First-principles data

| compound | space group | theory | result |
|---|---|---|---|
| Ni4Zr3Si4 | Immm | r2SCAN, harmonic | highest r2SCAN phonon frequency 414 cm⁻¹; lowest phonon frequency at cell-doubling wave vectors from r2SCAN (negative values denote imaginary modes) 88 cm⁻¹; band-edge frequency ratio f_upper/f_lower of the first phononic bandgap calculated with r2SCAN (1 if no gap exists) 1.03; harmonic ρc_v(298 K) from r2SCAN 2.58 MJ/(m³·K) |
| Al4Cu3Co | P4/mmm | r2SCAN, harmonic | highest r2SCAN phonon frequency 393 cm⁻¹; lowest phonon frequency at cell-doubling wave vectors from r2SCAN (negative values denote imaginary modes) 59 cm⁻¹; band-edge frequency ratio f_upper/f_lower of the first phononic bandgap calculated with r2SCAN (1 if no gap exists) 1.06; harmonic ρc_v(298 K) from r2SCAN 2.967 MJ/(m³·K) |
| PbNaF3 | R3c | r2SCAN, harmonic | highest r2SCAN phonon frequency 382 cm⁻¹; lowest phonon frequency at cell-doubling wave vectors from r2SCAN (negative values denote imaginary modes) 26 cm⁻¹; band-edge frequency ratio f_upper/f_lower of the first phononic bandgap calculated with r2SCAN (1 if no gap exists) 1.28; harmonic ρc_v(298 K) from r2SCAN 2.408 MJ/(m³·K) |
| Y5N | R-3m | r2SCAN, harmonic | highest r2SCAN phonon frequency 384 cm⁻¹; lowest phonon frequency at cell-doubling wave vectors from r2SCAN (negative values denote imaginary modes) 19 cm⁻¹; top-to-bottom frequency ratio of the lowest-lying gap in the r2SCAN phonon spectrum (set to 1 in the absence of a gap) 1.076 |
| CdAu3 | Pm-3m | r2SCAN, harmonic | highest r2SCAN phonon frequency 145 cm⁻¹; lowest phonon frequency at cell-doubling wave vectors from r2SCAN (negative values denote imaginary modes) 47 cm⁻¹; band-edge frequency ratio f_upper/f_lower of the first phononic bandgap calculated with r2SCAN (1 if no gap exists) 1; RMS displacement of Au along one axis at 0 K (r2SCAN) 0.03734 Å; r2SCAN Au-projected mean phonon frequency ⟨ω⟩ 73 cm⁻¹; average force constant of the Au atoms from the r2SCAN meta-GGA 73 N/m |